Calculated properties

Calculations on Sr₂YPdO₆ [#14] with DFT (r2SCAN) yield an energy above hull (E_hull) of 56 meV/atom, an E_coh of 5.25 eV/atom, an electronic density of states at the Fermi level N(EF) of 0.53 per eV per atom, a bare Sommerfeld coefficient of 12.5 mJ/(mol K²) and a crystallographic density Dx of 5.66 g cm⁻³.

Calculations on ZrPN₃ [#15] with DFT (r2SCAN) yield a CV at 50 K of 7.5 J/(mol K), a CV at 100 K of 24.5 J/(mol K), a CV at 200 K of 56.5 J/(mol K), a CV at 298 K of 78.0 J/(mol K), a CV at 600 K of 107.5 J/(mol K) and a CV at 1000 K of 117.5 J/(mol K).

Calculations on MgGaF₅ [#19] with DFT (r2SCAN) yield a CV at 50 K of 18.2 J/(mol K), a CV at 100 K of 58.8 J/(mol K), a CV at 200 K of 115.5 J/(mol K), a CV at 298 K of 141.4 J/(mol K), a CV at 600 K of 164.5 J/(mol K) and a CV at 1000 K of 170.8 J/(mol K).

With DFT (r2SCAN), we obtain for Pt₂Zn₃In₂ [#194] an energy above hull (E_hull) of 21 meV/atom, an E_coh of 3.43 eV/atom, an electronic density of states at the Fermi level N(EF) of 0.37 per eV per atom, a bare Sommerfeld coefficient of 6.09 mJ/(mol K²), a crystallographic density Dx of 10.69 g cm⁻³ and a spin-orbit-corrected formation energy per atom of -0.477 eV/atom.